Calculated properties

Compound & Space group & Method & Result \\
\hline
Mn3 Ru1 Ta2 & P6$_{3}$/mmc, hexagonal & r²SCAN & states at the Fermi level per eV per atom of its element (Ta 5d) 0.85; states at the Fermi level per eV per atom of its element (Mn 3d) 0.58; states at the Fermi level per eV per atom of its element (Ru 4d) 0.54 \\
Pt1 Zn3 & Pmmn, orthorhombic & r²SCAN & states at the Fermi level per eV per atom of its element (Pt 5d) 0.21; states at the Fermi level per eV per atom of its element (Zn 3d) 0.007 \\
Ag5 In1 Mg4 & P4/mmm, tetragonal & r²SCAN & states at the Fermi level per eV per atom of its element (Ag 4d) 0.029; states at the Fermi level per eV per atom of its element (In 5s) 0.14; states at the Fermi level per eV per atom of its element (In 5p) 0.41 \\
CaScCr2O8 & I-4m2 & r²SCAN+U & states at the Fermi level per eV per atom of its element (Ca 3d) 0.012; states at the Fermi level per eV per atom of its element (Sc 3d) 0.058; states at the Fermi level per eV per atom of its element (Cr 3d) 0.41; states at the Fermi level per eV per atom of its element (O 2p) 0.096 \\
Au3 Mg2 & I4/mmm, tetragonal & r²SCAN & states at the Fermi level per eV per atom of its element (Au 5d) 0.040 \\
Co2 Ga1 La1 N1 & Cmcm, orthorhombic & r²SCAN & states at the Fermi level per eV per atom of its element (La 5d) 0.29; states at the Fermi level per eV per atom of its element (La 4f) 0.060; states at the Fermi level per eV per atom of its element (Co 3d) 0.62; states at the Fermi level per eV per atom of its element (Ga 4s) 0.027; states at the Fermi level per eV per atom of its element (Ga 4p) 0.19; states at the Fermi level per eV per atom of its element (N 2p) 0.16 \\
H6 Ir1 K4 & Im-3m, cubic & r²SCAN & states at the Fermi level per eV per atom of its element (Ir 5d) 0.091; states at the Fermi level per eV per atom of its element (H 1s) 0.043 \\
Cu3 Gd1 Mn4 O12 & Im-3, cubic & r²SCAN+U & states at the Fermi level per eV per atom of its element (Gd 5d) 0.004; states at the Fermi level per eV per atom of its element (Gd 4f) 0.003; states at the Fermi level per eV per atom of its element (Cu 3d) 0.048; states at the Fermi level per eV per atom of its element (Mn 3d) 0.38; states at the Fermi level per eV per atom of its element (O 2p) 0.075 \\
Br5 Pu1 Y1 & P2$_{1}$/m, monoclinic & r²SCAN+rVV10 & states at the Fermi level per eV per atom of its element (Y 4d) 0.15; states at the Fermi level per eV per atom of its element (Pu 6d) 0.077; states at the Fermi level per eV per atom of its element (Pu 5f) 0.59; states at the Fermi level per eV per atom of its element (Br 4p) 0.011 \\
Fe2 Pt1 & C2/m, monoclinic & r²SCAN & states at the Fermi level per eV per atom of its element (Fe 3d) 0.62; states at the Fermi level per eV per atom of its element (Pt 5d) 0.24 \\
YRuIrGa2 & I-4m2 & r²SCAN & states at the Fermi level per eV per atom of its element (Y 4d) 0.22; states at the Fermi level per eV per atom of its element (Ru 4d) 0.30; states at the Fermi level per eV per atom of its element (Ir 5d) 0.14; states at the Fermi level per eV per atom of its element (Ga 4s) 0.014; states at the Fermi level per eV per atom of its element (Ga 4p) 0.22 \\
Co2 La3 Zn3 & Cmcm, orthorhombic & r²SCAN & states at the Fermi level per eV per atom of its element (La 5d) 0.88; states at the Fermi level per eV per atom of its element (La 4f) 0.11; states at the Fermi level per eV per atom of its element (Co 3d) 0.57; states at the Fermi level per eV per atom of its element (Zn 3d) 0.012 \\
F9 K3 Mg2 Na1 & P-3m1, trigonal & r²SCAN & states at the Fermi level per eV per atom of its element (F 2p) 1.14 \\
Bi1 Ga1 & Fm-3m, cubic & r²SCAN+rVV10 & states at the Fermi level per eV per atom of its element (Ga 4s) 0.10; states at the Fermi level per eV per atom of its element (Ga 4p) 0.31; states at the Fermi level per eV per atom of its element (Bi 6s) 0.033; states at the Fermi level per eV per atom of its element (Bi 6p) 0.60 \\
Cl5 K2 Te1 & Cmcm, orthorhombic & r²SCAN+rVV10 & states at the Fermi level per eV per atom of its element (Te 5s) 0.005; states at the Fermi level per eV per atom of its element (Te 5p) 0.35; states at the Fermi level per eV per atom of its element (Cl 3p) 0.045 \\
C3 Nb4 & R3m, rhombohedral & r²SCAN & states at the Fermi level per eV per atom of its element (Nb 4d) 0.49; states at the Fermi level per eV per atom of its element (C 2p) 0.15 \\
Ir1 Ta2 V1 & Fm-3m, cubic & r²SCAN & states at the Fermi level per eV per atom of its element (Ta 5d) 0.18; states at the Fermi level per eV per atom of its element (V 3d) 0.31; states at the Fermi level per eV per atom of its element (Ir 5d) 0.18 \\
Bi1 La6 Sn2 Te3 & C2/m, monoclinic & r²SCAN+rVV10 & states at the Fermi level per eV per atom of its element (Te 5s) 0.002; states at the Fermi level per eV per atom of its element (Te 5p) 0.043 \\
Cu6 Sc1 Si2 & P4/mmm, tetragonal & r²SCAN & states at the Fermi level per eV per atom of its element (Sc 3d) 0.68; states at the Fermi level per eV per atom of its element (Cu 3d) 0.11; states at the Fermi level per eV per atom of its element (Si 3p) 0.26 \\
N1 Sn1 Zr2 & P6$_{3}$/mmc, hexagonal & r²SCAN & states at the Fermi level per eV per atom of its element (Zr 4d) 0.63; states at the Fermi level per eV per atom of its element (Sn 5s) 0.037; states at the Fermi level per eV per atom of its element (Sn 5p) 0.21; states at the Fermi level per eV per atom of its element (N 2p) 0.096 \\
Al1 Fe1 Ta4 & P4/mcc, tetragonal & r²SCAN & states at the Fermi level per eV per atom of its element (Ta 5d) 0.66; states at the Fermi level per eV per atom of its element (Fe 3d) 0.68; states at the Fermi level per eV per atom of its element (Al 3p) 0.17 \\
Au1 Pt3 Zn6 & P2$_{1}$/m, monoclinic & r²SCAN & states at the Fermi level per eV per atom of its element (Pt 5d) 0.23; states at the Fermi level per eV per atom of its element (Au 5d) 0.079; states at the Fermi level per eV per atom of its element (Zn 3d) 0.007 \\
C1 N1 Sc3 Sn1 & P-3m1, trigonal & r²SCAN & states at the Fermi level per eV per atom of its element (Sc 3d) 0.33; states at the Fermi level per eV per atom of its element (Sn 5s) 0.034; states at the Fermi level per eV per atom of its element (Sn 5p) 0.21; states at the Fermi level per eV per atom of its element (C 2p) 0.69; states at the Fermi level per eV per atom of its element (N 2p) 0.014 \\
Pd4 Rh1 Sn3 Sr2 & P-4m2, tetragonal & r²SCAN & states at the Fermi level per eV per atom of its element (Sr 4d) 0.48; states at the Fermi level per eV per atom of its element (Rh 4d) 2.01; states at the Fermi level per eV per atom of its element (Pd 4d) 0.42; states at the Fermi level per eV per atom of its element (Sn 5s) 0.083; states at the Fermi level per eV per atom of its element (Sn 5p) 0.65 \\
Ga1 In4 Rh1 Y1 & P4/mmm, tetragonal & r²SCAN & states at the Fermi level per eV per atom of its element (Y 4d) 0.43; states at the Fermi level per eV per atom of its element (Rh 4d) 0.35; states at the Fermi level per eV per atom of its element (In 5s) 0.056; states at the Fermi level per eV per atom of its element (In 5p) 0.21; states at the Fermi level per eV per atom of its element (Ga 4s) 0.057; states at the Fermi level per eV per atom of its element (Ga 4p) 0.25 \\
Sc2Rh3Al & Cmmm & r²SCAN & states at the Fermi level per eV per atom of its element (Sc 3d) 0.14; states at the Fermi level per eV per atom of its element (Rh 4d) 0.11; states at the Fermi level per eV per atom of its element (Al 3p) 0.15 \\
Ca2PtCu3Ge4 & P-4m2 & r²SCAN & states at the Fermi level per eV per atom of its element (Ca 3d) 0.34; states at the Fermi level per eV per atom of its element (Pt 5d) 0.43; states at the Fermi level per eV per atom of its element (Cu 3d) 0.14; states at the Fermi level per eV per atom of its element (Ge 4s) 0.067; states at the Fermi level per eV per atom of its element (Ge 4p) 0.47 \\
La3MgC & C2/m & r²SCAN & states at the Fermi level per eV per atom of its element (La 5d) 1.02; states at the Fermi level per eV per atom of its element (La 4f) 0.094; states at the Fermi level per eV per atom of its element (C 2p) 0.24 \\
Ge1 S5 Sc5 & C2/m, monoclinic & r²SCAN & states at the Fermi level per eV per atom of its element (Sc 3d) 0.38; states at the Fermi level per eV per atom of its element (Ge 4s) 0.001; states at the Fermi level per eV per atom of its element (Ge 4p) 0.083; states at the Fermi level per eV per atom of its element (S 3p) 0.033 \\
Cd1 Rh3 Zr2 & P-3m1, trigonal & r²SCAN & states at the Fermi level per eV per atom of its element (Zr 4d) 0.68; states at the Fermi level per eV per atom of its element (Rh 4d) 0.68; states at the Fermi level per eV per atom of its element (Cd 4d) 0.017 \\
Ca2 Ge3 Pt4 Y1 & P-4m2, tetragonal & r²SCAN & states at the Fermi level per eV per atom of its element (Ca 3d) 0.30; states at the Fermi level per eV per atom of its element (Y 4d) 0.50; states at the Fermi level per eV per atom of its element (Pt 5d) 0.32; states at the Fermi level per eV per atom of its element (Ge 4s) 0.046; states at the Fermi level per eV per atom of its element (Ge 4p) 0.42 \\
CaRu4Ge6 & I-42m & r²SCAN & states at the Fermi level per eV per atom of its element (Ca 3d) 0.18; states at the Fermi level per eV per atom of its element (Ru 4d) 0.44; states at the Fermi level per eV per atom of its element (Ge 4s) 0.016; states at the Fermi level per eV per atom of its element (Ge 4p) 0.17 \\